DFT results

PET-OMat-S (machine-learned potential) predicts that PtSn3S7Se (R3m, No. 160) has a unit cell volume (hexagonal axes) of 869.7 Å³ and a number of formula units Z of 3.
PET-OMat-S (machine-learned potential) gives GaAlPSb (P3m1, No. 156) a conventional cell volume of 202.1 Å³ and a number of atoms in the cell of 8.
GGA-PBE predicts that InScAlGaO6 (R3, No. 146) has a unit-cell volume (hexagonal axes) of 328.8 Å³, a number of atoms in the cell of 30 and a volume per atom of 10.96 Å³.
vdW-DF3-opt2 predicts that Ti2V2W3 (R-3m, No. 166) has a unit cell volume (hexagonal axes, 21 atoms) of 316.4 Å³.
r²SCAN gives CrNb3S6 (P6_322, No. 182) a cell volume of 354.0 Å³, a number of formula units Z of 2 and a volume per atom of 17.70 Å³.
DFT-LDA predicts that TiMo2Cu (F-43m, No. 216) has a cell volume V (Z = 4) of 227.6 Å³.
HSE06+D3 predicts that Sb4S2TeSeCl4 (Cm, No. 8) has a conventional cell volume of 722.7 Å³ and a number of formula units Z of 2.
SCAN gives AuZn2Ge (P4/mmm, No. 123) a volume of the unit cell (Z = 1) of 63.82 Å³ and a volume per atom of 15.95 Å³.
r²SCAN predicts that Y2Pd3AgGe4 (P-4m2, No. 115) has a unit cell volume of 186.5 Å³ and a number of atoms in the cell of 10.
GGA-PBEsol gives La3Zn2 (I4/mmm) a unit cell volume of 267.6 Å³ and a number of atoms in the cell of 10.
GGA-PBEsol predicts that Pb3Si2 (R-3m, No. 166) has a cell volume V (hexagonal axes, Z = 6) of 952.0 Å³.
r²SCAN+rVV10 gives CsI2F (P4/mmm, No. 123) a unit cell volume of 148.3 Å³ and a number of formula units Z of 1.
r²SCAN predicts that Sc5SiS4 (I4/m, No. 87) has a unit cell volume of 367.4 Å³, a number of formula units Z of 2 and a volume per atom of 18.37 Å³.
MACE-MPA-0 (machine-learned potential) gives MnFe2Ru2Ni7 (Pmmm, No. 47) a cell volume of 141.7 Å³ and a number of formula units Z of 1.
PET-OMat-S (machine-learned potential) gives Nb3Mn (P4/nmm) (remark: not the ground state) a volume of the unit cell of 134.1 Å³, a number of atoms in the cell of 8 and a volume per atom of 16.76 Å³.
r²SCAN+rVV10 predicts that BaAg (Cmcm) has a volume of the unit cell (Z = 4) of 282.8 Å³ and a volume per atom of 35.35 Å³.